compound & symmetry & method & remark & ΔE$_f$ [eV per atom] & measured \\
\hline
Hf$_2$PdAg$_3$ & P4mm & AM05 & doubtful: it includes the strain energy of another functional's geometry & -0.26 & - \\
BaSr$_3$AsSbBr$_2$ & Pm & DFT-r2SCAN & - & -1.83 & - \\
BaCrS$_2$O$_8$ & R$\bar{3}$ & DFT-r2SCAN & - & -2.04 & - \\
Ta$_2$NbW$_3$ & Cmmm & MACE-MPA-0 (machine-learned potential) & - & -0.07 & - \\
Ca$_6$Al$_2$Sn & Immm & DFT-r2SCAN & - & -0.33 & - \\
Sr2Ag5Sn3 & Ibam & DFT-r2SCAN & - & -0.32 & - \\
CsTiTaO$_5$ & Pnma & DFT-r2SCAN & - & -3.06 & - \\
Ti$_4$VIr$_3$ & I4/mmm & DFT-r2SCAN & - & -0.84 & - \\
7M-calcium pyrotantalate & - & r2SCAN+D3 & - & -3.34 & - \\
Sr$_2$Au$_3$In$_6$ & P$\bar{6}$2m & DFT-r2SCAN & - & -0.55 & - \\
MgZn3SeTe3 & R3m & PET-MAD-S 1.6+D3(BJ) (machine-learned potential) & - & -0.78 & - \\
rocksalt zirconium monocarbide & Fm$\bar{3}$m & BLYP & - & -0.85 & formation enthalpy -45 kcal/mol (NaCl type) \\
Ti$_2$Ru$_3$Ni & R$\bar{3}$m & optB88-vdW & doubtful: it includes the strain energy of another functional's geometry & -0.23 & - \\
NbMo$_2$AlC$_2$ & P6$_3$/mmc & DFT-HSE06 & doubtful: it includes the strain energy of another functional's geometry & -0.36 & - \\
Sc$_5$HfN$_5$ & C2/m & DFT-r2SCAN & - & -1.97 & - \\
TaMoPt$_2$ & Cmmm & DFT-HSE06 & doubtful: it includes the strain energy of another functional's geometry & -0.56 & - \\